{"compound": "Ca2ZnPN", "space_group": "P21/m", "system": "at 600 K", "method": "r²SCAN", "percentage ratio of third-order to harmonic forces under classical thermal sampling": 26, "% of heat-carrying phonon scattering from 4ph processes": 9, "tunnelling contribution as a percentage of thermal conductivity": 10}